First-principles data

We ran r2SCAN with HSE06 band edges on an O_Sb center in Au3 Sb4 Y3 (space group I-43d, No. 220) (remark: further charges may be stable) and found that its ZPL (e⁻ capture at q = 0) is 0.52 eV, its E_rel (e⁻ capture at q = 0) is 0.07 eV, its peak photon energy emitted if electron capture by the 0 charge state is radiative is 0.44 eV and its luminescence band width at 300 K for capture of an electron by the defect with charge 0 is 0.15 eV.
We ran r2SCAN on N5 Sc4 Ti1 (space group I4/m, No. 87) and found that its magnetic moment per atom is 0.00 μB/atom.
We ran r2SCAN on Co1 Mn1 Si2 Zr1 (space group I-4m2, No. 119) and found that its magnetic moment per atom is 0.90 μB/atom.
When the (010) surface of NaNd2IrO6 (space group P21/c) (ending in O over O, from the bulk band edges) is calculated with r2SCAN (remark: 4f levels left out), the E_vac − E_CBM is 4.33 eV.
When AuSn5 (space group Cmmm) is calculated with r2SCAN, the real part of the dielectric function at 633 nm is -33 and the ε2 at 633 nm is 25.
We ran r2SCAN+rVV10 on Ge1 Te6 Ti1 (space group C2/m, No. 12) (at T = 600 K) and found that its upper cut-off frequency enclosing 50% of the integrated spectral thermal conductivity κ(ω) for 100 nm grains is 40 cm^-1 and its upper cut-off frequency enclosing 90% of the integrated spectral thermal conductivity κ(ω) for 100 nm grains is 93 cm^-1.
When hexagonal antiperovskite Ba3SbN (space group P63/mmc) is calculated with r2SCAN+rVV10, the modulus of rigidity is 16.3 GPa, the Young's modulus (Y) is 41.7 GPa, the Poisson's ratio is 0.28, the D_calc is 5.59 g cm⁻³, the bulk modulus B is 31.3 GPa and the A^U is 2.9.
We ran r2SCAN on Al2 Cu1 Fe1 (space group Fm-3m, No. 225) and found that its Im ε_inter at ħω = 0.5 eV is 33, its Im ε_inter at ħω = 0.75 eV is 30, its Im ε_inter at ħω = 1 eV is 28, its Im ε_inter at ħω = 1.25 eV is 28, its Im ε_inter at ħω = 1.5 eV is 30 and its Im ε_inter at ħω = 2 eV is 26.